| Crystal | Symmetry | Functional | Remark | Result |
|---|---|---|---|---|
| HfTi$_{3}$V$_{2}$Ta$_{4}$C$_{10}$ | Pm, #6 | HSE06 | - | volume of the unit cell 208.0 Å³; number of formula units Z 1; volume per atom 10.40 Å³ |
| BeWO$_{4}$ | F$\bar{4}$3m, #216 | r2SCAN | - | volume of the unit cell (24 atoms) 476.4 Å³; volume per atom 19.85 Å³ |
| ZnRuP$_{2}$ | R3m, #160 | PBE | - | volume of the unit cell (hexagonal axes) 229.9 Å³; number of formula units Z 3 |
| HfTi$_{2}$N$_{3}$ | C2/m, #12 | PET-OMat-S (machine-learned potential) | - | volume of the unit cell 249.4 Å³; number of atoms in the cell 24 |
| Pd$_{13}$In$_{5}$ | C2/m, #12 | r2SCAN | - | volume of the unit cell (36 atoms) 582.8 Å³ |
| FrKTl$_{2}$Cl$_{8}$ | I$\bar{4}$, #82 | r²SCAN+rVV10 | - | volume of the unit cell (Z = 2) 795.6 Å³; volume per atom 33.15 Å³ |
| RhVO$_{4}$ | Imma, #74 | r²SCAN+U | - | volume of the unit cell (Z = 4) 248.9 Å³ |
| fcc Ar | Fm-3m | rVV10 | - | volume of the unit cell (4 atoms) 136.6 Å³ |
| SbNO | Cc | mBEEF | - | volume of the unit cell (12 atoms) 244.0 Å³ |
| SrSn$_{2}$ | P$\bar{3}$m1, #164 | PET-MAD-S 1.6 (machine-learned potential) | - | volume of the unit cell 98.27 Å³; number of formula units Z 1 |
| Fe$_{3}$Au$_{5}$ | P2/m, #10 | PBEsol | not the ground state | volume of the unit cell 122.8 Å³; number of atoms in the cell 8 |
| Y3PdAg2 | P4/mmm | r²SCAN+SOC | - | volume of the unit cell (6 atoms) 137.9 Å³ |
| SrCa$_{2}$F$_{6}$ | P$\bar{3}$1m, #162 | HSE06 | - | volume of the unit cell 153.7 Å³; number of atoms in the cell 9; volume per atom 17.08 Å³ |
| Ni$_{5}$Cu$_{3}$ | R$\bar{3}$m, #166 | r2SCAN | - | volume of the unit cell (hexagonal axes, 24 atoms) 259.9 Å³ |
| BaCdAs2O7 | P-1 | CHGNet 0.3.0 (machine-learned potential) | - | volume of the unit cell (Z = 2) 342.4 Å³ |
| Cs$_{4}$RbLiO$_{2}$Se | P4/mmm, #123 | SevenNet-l3i5 (machine-learned potential) | - | volume of the unit cell (9 atoms) 326.1 Å³; volume per atom 36.24 Å³ |